Simulation summary

Within DFT (PBEsol), PdPtSi (space group #129) is found to have an average volume per atom of 14.8 Å3/atom.